DFT results

Task: estimate the r2SCAN+rVV10 with HSE06 band edges result for Mg vacancy in MgHg3S4 in P-43m (in the growth that favours it most).
Answer: formation energy with Fermi level at valence band top (charge +4) -0.94 eV, formation energy with Fermi level at valence band top (charge +3) -0.23 eV, formation energy with Fermi level at valence band top (charge +2) 0.05 eV, formation energy with Fermi level at valence band top (charge +1) 1.12 eV, formation energy with Fermi level at valence band top (charge 0) 1.55 eV and formation energy with Fermi level at valence band top (charge -2) 3.17 eV

Task: estimate the r2SCAN with HSE06 band edges result for interstitial H in Ca3ZrSi2O9 in P21/c (in the growth that favours it most).
Answer: formation energy with Fermi level at valence band top (charge +1) -2.11 eV, formation energy with Fermi level at valence band top (charge -1) 6.25 eV and formation energy with Fermi level at valence band top (charge -2) 12.74 eV

Q: What does r2SCAN+rVV10 with HSE06 band edges give for the point defect B_Si in silicon diselenide in I4/mcm, tetragonal (growth conditions giving the lowest defect formation energy)?
A: The formation energy with Fermi level at valence band top (charge +1) is 1.66 eV, the formation energy with Fermi level at valence band top (charge 0) is 1.04 eV and the formation energy with Fermi level at valence band top (charge -1) is 1.99 eV.

Q: What does r2SCAN+rVV10 with HSE06 band edges give for Se vacancy in 3R-MoSeS in R3m (in the growth that favours it most)?
A: The formation energy with Fermi level at valence band top (charge 0) is 1.56 eV, the formation energy with Fermi level at valence band top (charge -1) is 2.31 eV, the formation energy with Fermi level at valence band top (charge -2) is 3.52 eV and the formation energy with Fermi level at valence band top (charge -3) is 5.54 eV.

Q: What does r2SCAN+rVV10 with HSE06 band edges give for the point defect Sn_In in CdIn4As4S in R3m, rhombohedral (Wyckoff 3a (0, 0, 0.6), at the chemical potential limit that most favors the defect) (remark: Its formation energy is below zero at every Fermi level, so either the crystal takes up this defect in bulk, or a competing phase that would limit it isn't listed)?
A: The formation energy with Fermi level at valence band top (charge +1) is -0.67 eV and the formation energy with Fermi level at valence band top (charge 0) is -0.20 eV.

Q: What does r2SCAN with HSE06 band edges give for the point defect Ni_Be in Ag2BeSiSe4 in I-4, tetragonal (growth conditions giving the lowest defect formation energy)?
A: The formation energy with Fermi level at valence band top (charge +1) is -0.12 eV, the formation energy with Fermi level at valence band top (charge 0) is 0.27 eV, the formation energy with Fermi level at valence band top (charge -1) is 1.95 eV and the formation energy with Fermi level at valence band top (charge -2) is 4.66 eV.

Q: What does r2SCAN with HSE06 band edges give for the point defect Li_Mg in Bi2Mg4O9 in P-3c1, trigonal (4d position (1/3, 2/3, 0.31), host decomposition products as chemical reservoirs)?
A: The formation energy with Fermi level at valence band top (charge +2) is 0.43 eV, the formation energy with Fermi level at valence band top (charge 0) is 1.70 eV and the formation energy with Fermi level at valence band top (charge -1) is 2.79 eV.

Q: What does r2SCAN with HSE06 band edges give for the point defect Al_i in Al4SnO7 in Pmn2_1, orthorhombic (growth conditions giving the lowest defect formation energy) (remark: further charges may be stable)?
A: The formation energy with Fermi level at valence band top (charge +3) is -2.61 eV, the formation energy with Fermi level at valence band top (charge +2) is -1.14 eV and the formation energy with Fermi level at valence band top (charge +1) is 1.28 eV.